First-principles data

1. RbNaPtS₂ in Cmc2₁, no. 36: r²SCAN cohesive energy with SOC 3.59 eV per atom
2. LaCu4Ag in F-43m: r²SCAN density of states at the Fermi level 0.42 per eV per atom
3. FeB₄/α-Ga₂O₃ (0001) contact: r²SCAN areal energy density of the interface 0.75 J/m^2
4. Au₂SnBi in R3m, no. 160: r2SCAN+rVV10 Au 5d orbital occupancy per atom 9.6, Au 5d-band center vs. EF (occupied states) -4.88 eV, Sn 5s orbital occupancy per atom 1.7, Sn 5s-band center vs. EF (occupied states) -7.12 eV, Sn 5p orbital occupancy per atom 2.6, Sn 5p-band center vs. EF (occupied states) -3.73 eV
5. CrPt3Cu2 in Cmmm: r²SCAN largest local spin moment inside an integration sphere 2.90 μ_B
6. Ca₃Y₂Pt₄ in P2₁/c, no. 14: r²SCAN density of states at the Fermi level 0.44 per eV per atom
7. ZrSi₂/AlN (0001̄) contact: r²SCAN areal energy density of the interface 1.79 J/m^2
8. C₁₀H₃Br₂Cl₂IN₂ in P1, no. 1: r2SCAN+rVV10 modulus of rigidity (G) 4.8 GPa, Young's modulus 12.4 GPa, Poisson's ratio 0.31, density 2.58 g/cm3, bulk modulus 10.5 GPa, universal anisotropic index 1.8